Calculated properties

We ran PBEsol+SOC on MnOsAl in P4/nmm (under uniaxial strain of +2% in the [100] direction, other dimensions fixed) and found that its calculated band gap E_g is 0.00 eV.
When Rh2PdAl8 in P-1 is calculated with DFT (r2SCAN), the Im ε_inter at ħω = 3 eV is 16 and the Im ε_inter at ħω = 5 eV is 9.8.
When BaBi2O4 in C2/m is calculated with time-dependent r2SCAN, the main peak position of the TDDFT energy-loss function is 25.8 eV.
When Cm(CN2)Cl in P2_1/m is calculated with DFT (r2SCAN), the m*_DOS (electrons) is 12 m_e, the effective density of states at the conduction band edge at room temperature is 1.1e+21 cm^-3, the E(next same-spin CB) − E(lowest CB) is 0.00 eV, the hole mass is 2.6 m_e, the m*_DOS,h is 6.5 m_e and the effective valence band density of states (300 K) is 4.2e+20 cm^-3.